We ran DFT (PBEsol) on ordered Hf1.5Zr0.5Pt2GaBi (C2) and found that its cell volume V (24 atoms) is 498.5 Å³.

When PbSSe3Zn3 (Pmm2) is calculated with DFT (r2SCAN), the cell volume V is 201.7 Å³ and the number of formula units Z is 1.

When NbO4Ti (Cmmm) is calculated with DFT (PBEsol), the cell volume V (Z = 2) is 132.1 Å³.

When SnPb3STe3 (Pmm2) is calculated with N12, the cell volume V is 257.1 Å³ and the number of formula units Z is 1.

When ordered PbSi3.5Ge0.5 (Cm) is calculated with DFT (PBEsol), the cell volume V is 468.9 Å³, the number of atoms in the cell is 20 and the volume per atom is 23.45 Å³.

We ran DFT-LDA on ordered PbSe0.5Te0.5 (P4/mmm) and found that its cell volume V (4 atoms) is 122.2 Å³.

We ran rSCAN on AsBa2Br (R-3m) and found that its cell volume V (hexagonal axes) is 466.5 Å³ and its number of formula units Z is 3.

When AlNb2Ta (P4/mmm) is calculated with DFT (PBEsol), the cell volume V (4 atoms) is 68.17 Å³.

We ran DFT (PBEsol) on Au2C3S3 (P-1) and found that its cell volume V (Z = 2) is 277.8 Å³.

We ran DFT (PBEsol) on Pb3S2Se2Sn5Te4 (P1) and found that its cell volume V (16 atoms) is 461.1 Å³ and its volume per atom is 28.82 Å³.

When perovskite CrGdO3 is calculated with r2SCAN+U, the cell volume V (Z = 4) is 223.8 Å³.

We ran DFT (PBEsol) on Cu2GaInO4 (P-3m1) and found that its cell volume V is 98.86 Å³, its number of formula units Z is 1 and its volume per atom is 12.36 Å³.

We ran DFT (PBEsol) on corderoite (Cl2Hg3S2) and found that its cell volume V (28 atoms) is 717.8 Å³ and its volume per atom is 25.64 Å³.

When F4H2SrTe (P-1) is calculated with DFT (r2SCAN), the cell volume V is 176.1 Å³, the number of formula units Z is 1 and the volume per atom is 22.02 Å³.

When Au2La13 (P-1) is calculated with DFT (r2SCAN), the cell volume V (Z = 1) is 524.1 Å³.

We ran DFT (r2SCAN) on Cl3CsTl (Fm-3m) and found that its cell volume V is 1390 Å³, its number of formula units Z is 8 and its volume per atom is 34.75 Å³.

We ran PET-MAD-S 1.6 (machine-learned potential) on MoPdTi2 (Fm-3m) and found that its cell volume V (16 atoms) is 247.6 Å³.

We ran DFT (PBE) on Hg2Mn2S3Se (R3m) (remark: not the ground state) and found that its cell volume V (hexagonal axes) is 605.9 Å³ and its number of formula units Z is 3.

We ran rVV10 on P2SSe2 (R-3m) and found that its cell volume V (hexagonal axes) is 313.6 Å³ and its number of formula units Z is 3.

When Al2Ba (I41/amd) is calculated with DFT (r2SCAN), the cell volume V is 367.3 Å³ and the number of atoms in the cell is 12.

When B2CaNi5 (Immm) is calculated with DFT (r2SCAN), the cell volume V is 177.4 Å³ and the number of formula units Z is 2.

When ordered Mg0.5Cd0.5Te (P4/mmm) is calculated with DFT (PBEsol), the cell volume V (4 atoms) is 106.2 Å³.

We ran PET-OMat-S (machine-learned potential) on Mo5N7W2 (P-6m2) and found that its cell volume V (Z = 1) is 143.3 Å³.

When ordered W0.5Mo0.5O3 (P21/m) is calculated with DFT-LDA, the cell volume V is 217.7 Å³ and the number of atoms in the cell is 16.

We ran rev-vdW-DF2 on S2SrTl2Xe (P3m1) and found that its cell volume V (Z = 2) is 418.1 Å³ and its volume per atom is 34.84 Å³.

We ran PET-OMat-S (machine-learned potential) on As3B4Ge4PSi4 (P2) and found that its cell volume V (Z = 1) is 273.4 Å³ and its volume per atom is 17.09 Å³.

We ran DFT (r2SCAN) on Os2Si2Zr (P4/nmm) and found that its cell volume V is 159.1 Å³ and its number of formula units Z is 2.

We ran DFT (r2SCAN) on Na4NdPu3S8 (R-3m) and found that its cell volume V (hexagonal axes, 48 atoms) is 1152 Å³.

When K2TaNbO6 (R3m) is calculated with SevenNet-l3i5 (machine-learned potential), the cell volume V (hexagonal axes) is 401.7 Å³ and the number of formula units Z is 3.

We ran DFT (r2SCAN) on Ce3N6Pm2Pr (C2/m) and found that its cell volume V is 397.2 Å³ and its number of atoms in the cell is 24.

We ran hybrid DFT (HSE06) on Au6Ge5In2Sn3Sr4 (Fmm2) and found that its cell volume V is 1880 Å³ and its number of formula units Z is 4.

We ran DFT (r2SCAN) on Sc5Ni4Ge4Si2 (Immm) and found that its cell volume V (30 atoms) is 475.2 Å³ and its volume per atom is 15.84 Å³.